According to HISS, NaAc2FeO6 [Fm-3m] (remark: not the ground state) has a net magnetic moment per f.u. of 3.0 Bohr magnetons.
At the DFT-r2SCAN level, triclinic In2Ge3N4 [P-1, triclinic] shows a net magnetic moment per f.u. of 0.00 Bohr magnetons.